{"formula": "M-type LuTaO4", "sg": "C2/c", "xc": "DFT (PBEsol)", "remark": "doubtful", "volume of the unit cell (24 atoms) [Å³]": 280.9, "volume per atom [Å³]": 11.70}
{"formula": "Li2SrSnTeSe3", "sg": "Cm, no. 8", "xc": "r2SCAN meta-GGA", "volume of the unit cell (Z = 2) [Å³]": 438.1, "volume per atom [Å³]": 27.38}
{"formula": "strontium scandium indium telluride Sr2ScInTe4", "sg": "P2/m, no. 10", "xc": "r2SCAN meta-GGA", "volume of the unit cell [Å³]": 271.0, "number of formula units Z": 1}
{"formula": "mercury telluride HgTe", "sg": "F-43m, no. 216", "xc": "revPBE+D3(BJ)", "volume of the unit cell (8 atoms) [Å³]": 278.5}
{"formula": "gallium indium nitride Ga2InN3", "sg": "I-4m2, no. 119", "xc": "DFT (PBEsol)", "volume of the unit cell [Å³]": 151.9, "number of atoms in the cell": 12}
{"formula": "hafnium zirconium nitride Hf2Zr7N10", "sg": "R-3m, no. 166", "xc": "r2SCAN meta-GGA", "volume of the unit cell (hexagonal axes) [Å³]": 690.8, "number of formula units Z": 3, "volume per atom [Å³]": 12.12}
{"formula": "Cu4ZnHgSn2Se4Te4", "sg": "Amm2, no. 38", "xc": "DFT (PBEsol)", "volume of the unit cell [Å³]": 833.5, "number of formula units Z": 2}
{"formula": "intermetallic PdPt2Bi2", "sg": "R-3m, no. 166", "xc": "r2SCAN+rVV10", "volume of the unit cell (hexagonal axes, Z = 3) [Å³]": 315.8}
{"formula": "In17PaMo2TcO36", "sg": "P1", "xc": "r2SCAN meta-GGA", "volume of the unit cell (Z = 1) [Å³]": 707.4}
{"formula": "Sn3Si4Ge7", "sg": "R3m, no. 160", "xc": "r2SCAN meta-GGA", "volume of the unit cell (hexagonal axes) [Å³]": 1026, "number of formula units Z": 3, "volume per atom [Å³]": 24.42}
{"formula": "mercury iodide HgI", "sg": "I4/mmm, no. 139", "xc": "PET-OMAD-S+D3(BJ) (machine-learned potential)", "remark": "doubtful: it relaxed to a cell whose proportions differ from the given one's by over 8%", "volume of the unit cell (8 atoms) [Å³]": 250.4}
{"formula": "cesium silver gallium fluoride Cs2AgGaF6", "sg": "Fm-3m, no. 225", "xc": "DFT (PBE)", "volume of the unit cell (40 atoms) [Å³]": 722.1, "volume per atom [Å³]": 18.05}
{"formula": "lanthanum scandium silicide LaScSi", "sg": "P4/nmm, no. 129", "xc": "LAK", "volume of the unit cell (Z = 2) [Å³]": 157.7, "volume per atom [Å³]": 26.29}
{"formula": "silver antimonide AgSb", "sg": "Fm-3m, no. 225", "xc": "DFT-LDA", "volume of the unit cell [Å³]": 177.8, "number of formula units Z": 4}
{"formula": "ordered Mg0.5Zn0.5O", "sg": "P3m1, no. 156", "xc": "PET-MAD-S 1.6+D3(BJ) (machine-learned potential)", "volume of the unit cell [Å³]": 93.38, "number of atoms in the cell": 8}
{"formula": "BaSr3Zr2S4Te4", "sg": "Amm2", "xc": "r2SCAN meta-GGA", "volume of the unit cell [Å³]": 852.7, "number of formula units Z": 2}
{"formula": "zirconium titanium oxide ZrTi3O8", "sg": "P2, no. 3", "xc": "MACE-MPA-0 (machine-learned potential)", "volume of the unit cell [Å³]": 133.8, "number of formula units Z": 1}
{"formula": "Be2TeSe", "sg": "I-42d, no. 122", "xc": "r2SCAN meta-GGA", "volume of the unit cell [Å³]": 316.6, "number of formula units Z": 4, "volume per atom [Å³]": 19.79}
{"formula": "Ni6Ag2BiSb", "sg": "Pmm2", "xc": "DFT (PBEsol)", "volume of the unit cell (Z = 1) [Å³]": 151.5}
{"formula": "SrCaHgAs2", "sg": "Cmc21", "xc": "r2SCAN+rVV10", "volume of the unit cell [Å³]": 523.2, "number of formula units Z": 4}
{"formula": "WO3", "sg": "P31c", "xc": "r2SCAN+rVV10", "volume of the unit cell [Å³]": 351.4, "number of atoms in the cell": 24}
{"formula": "hexagonal Gd2O2S", "sg": "P-3m1", "xc": "r2SCAN meta-GGA", "volume of the unit cell [Å³]": 85.78, "number of atoms in the cell": 5}
{"formula": "intermetallic PtCu2", "sg": "I4/mmm, no. 139", "xc": "EAM (force field)", "remark": "doubtful: it relaxed to a cell whose proportions differ from the given one's by over 8%", "volume of the unit cell (Z = 2) [Å³]": 73.26}
{"formula": "titanium sulfide TiS", "sg": "P-6m2, no. 187", "xc": "r2SCAN meta-GGA", "volume of the unit cell (2 atoms) [Å³]": 29.67, "volume per atom [Å³]": 14.83}
{"formula": "intermetallic ScPd2Ga4", "sg": "R-3m, no. 166", "xc": "r2SCAN meta-GGA", "volume of the unit cell (hexagonal axes, Z = 3) [Å³]": 349.8}
{"formula": "calcium zirconium oxide Ca2Zr3O8", "sg": "C2/m, no. 12", "xc": "SCAN", "volume of the unit cell (26 atoms) [Å³]": 370.2, "volume per atom [Å³]": 14.24}
{"formula": "barium yttrium antimonide BaYSb", "sg": "P4/nmm, no. 129", "xc": "DFT (PBEsol)", "volume of the unit cell (6 atoms) [Å³]": 207.0}
{"formula": "HfZrTiN3", "sg": "I4mm", "xc": "DFT (PBEsol)", "volume of the unit cell (12 atoms) [Å³]": 131.6}
{"formula": "calcium nickel titanium oxide CaNiTi2O6", "sg": "C2/c, no. 15", "xc": "r2SCAN+U", "volume of the unit cell (Z = 4) [Å³]": 481.6}
{"formula": "ordered Ga0.5Al0.5P", "sg": "P-4m2, no. 115", "xc": "r2SCAN meta-GGA", "volume of the unit cell [Å³]": 81.52, "number of atoms in the cell": 4}
{"formula": "potassium cobalt palladium fluoride K2CoPdF6", "sg": "Fm-3m, no. 225", "xc": "r2SCAN+U", "volume of the unit cell [Å³]": 578.4, "number of formula units Z": 4}
{"formula": "Mn2HgS2Te", "sg": "I-4m2, no. 119", "xc": "r2SCAN meta-GGA", "remark": "not the ground state", "volume of the unit cell (Z = 2) [Å³]": 319.0, "volume per atom [Å³]": 26.58}